First-principles data

Formula & Space group & Functional & Cell volume (Z = 2) [Å³] \\
\hline
LiBe2AlTe4 & Pc, no. 7 & r²SCAN & 415.4 \\